strontium selenite in P2₁/m
functional: GGA-PBEsol
unit cell volume: 150.4 Å³
number of atoms in the cell: 10

ordered Sc₀.₅Al₀.₅N in Pna2₁
functional: PET-OMat-S (machine-learned potential)
unit cell volume (16 atoms): 197.7 Å³

InLaN₂ in P4/mmm
functional: GGA-PBEsol
unit cell volume: 62.85 Å³
number of formula units Z: 1

Ti₃InN₃ in Pmmn
functional: r²SCAN
unit cell volume: 170.4 Å³
number of atoms in the cell: 14